Computed values

monoclinic Ba2SiGeO6 (P21); r²SCAN; volume of the conventional unit cell (20 atoms): 333.1 Å³
cubic ZrCu2Zn (Fm-3m); PBEsol; unit cell volume: 230.2 Å³; number of formula units Z: 4
AlB4N5 (I-4m2); GFN1-xTB (tight binding); conventional cell volume: 138.1 Å³; number of atoms in the cell: 20
WPd4 (R-3m); optB88-vdW; unit cell volume (hexagonal axes): 230.7 Å³; number of formula units Z: 3